{"formula": "SrRa3Po4", "sg": "Cmmm, orthorhombic", "xc": "r2SCAN+rVV10", "principal component of the electric field gradient at the strontium site [×10²¹ V/m²]": 0.39, "asymmetry parameter of the electric field gradient at Sr": 0.31, "size of the Sr NMR quadrupolar coupling CQ [MHz]": 2.91, "highest zero-field quadrupole resonance frequency of the Sr nuclei [MHz]": 0.481}
{"formula": "ZrGaSi2", "sg": "Pmmn", "xc": "r²SCAN", "formation energy per atom [eV per atom]": -0.44}
{"formula": "SrSb2F12", "sg": "P-1, triclinic", "case": "H_i defect", "xc": "HSE06", "remark": "further charges may be stable", "transition level (+1/-1) above Ev [eV]": 5.18, "transition level (+1/-1) below Ec [eV]": 2.06}
{"formula": "ZrSc10O2N10", "sg": "C2/m, monoclinic", "xc": "r²SCAN", "crystallographic density Dx [g/cm3]": 4.36, "energy relative to the most stable decomposition products [meV atom⁻¹]": 40, "cohesive energy (E_coh) [eV per atom]": 6.68}